Simulation summary

crystal  symmetry  theory  result
LiZnInSe3  P1  sX-LDA  conventional cell volume 144.0 Å³; number of atoms in the cell 6
AuH4CoO4  No. 2  rVV10  conventional cell volume 99.89 Å³; number of atoms in the cell 10; volume per atom 9.989 Å³
WSe3  P21/m  rVV10  conventional cell volume 172.7 Å³; number of formula units Z 2; volume per atom 21.59 Å³
rhombohedral KAsF6  R-3  MACE-MPA-0 (machine-learned potential)  conventional cell volume (hexagonal axes) 383.7 Å³; number of atoms in the cell 24
titanium rhodium nitride (Ti2RhN)  No. 166  PBEsol  conventional cell volume (hexagonal axes, 12 atoms) 144.6 Å³
L12 Ni3Sn  -  r2SCAN  conventional cell volume 50.17 Å³; number of formula units Z 1; volume per atom 12.54 Å³
sodium lithium silver iodide (NaLi2AgI4)  No. 40  r2SCAN+D3(BJ)-ATM  conventional cell volume 1128 Å³; number of formula units Z 4
Li-Cu-Be compound Li3Cu2Be  No. 164  r2SCAN  conventional cell volume 73.14 Å³; number of atoms in the cell 6
Mo3W5N8  C2/m  PET-OMat-S (machine-learned potential)  conventional cell volume (32 atoms) 326.4 Å³
magnesium gallium nitride (Mg6Ga2N)  No. 123  r2SCAN  conventional cell volume 156.2 Å³; number of atoms in the cell 9; volume per atom 17.35 Å³
Th4N2Sb2SO  No. 21  MACE-MPA-0 (machine-learned potential)  conventional cell volume (20 atoms) 449.8 Å³
LiSiB  P63mc  r2SCAN+rVV10  conventional cell volume (6 atoms) 61.86 Å³
cesium potassium aluminum chloride (Cs2KAlCl6)  No. 225  LDA  conventional cell volume (Z = 4) 1092 Å³
C18H16N2  P21/c  r2SCAN+rVV10  conventional cell volume 636.5 Å³; number of formula units Z 2
Y2Cl2I3Br  No. 1  LDA  conventional cell volume 286.8 Å³; number of formula units Z 1; volume per atom 35.85 Å³
rubidium indium bromide (RbInBr2)  No. 15  PBEsol  conventional cell volume 594.7 Å³; number of atoms in the cell 16; volume per atom 37.17 Å³
Hf2FeAl3  Pmna  r2SCAN  conventional cell volume (Z = 2) 196.3 Å³
AgCNS  R3m  r2SCAN  conventional cell volume (hexagonal axes, 12 atoms) 272.5 Å³
lanthanum rhodium zinc germanide (La3RhZn3Ge2)  No. 189  PBEsol  conventional cell volume 189.2 Å³; number of atoms in the cell 9; volume per atom 21.03 Å³
Co3Fe2GeO8  No. 160  r2SCAN+U  conventional cell volume (hexagonal axes, Z = 3) 439.3 Å³; volume per atom 10.46 Å³
paraelectric RbH2PO4  No. 122  r2SCAN  conventional cell volume 416.0 Å³; number of atoms in the cell 32
Fe-Co-Zn compound Fe2CoZn10  No. 42  PBE  conventional cell volume (104 atoms) 1452 Å³
KNaSbH  No. 156  r2SCAN+D3(BJ)-ATM  conventional cell volume 113.6 Å³; number of formula units Z 1
scandium tungsten telluride (Sc2WTe5)  No. 1  r2SCAN+rVV10  conventional cell volume (Z = 8) 1836 Å³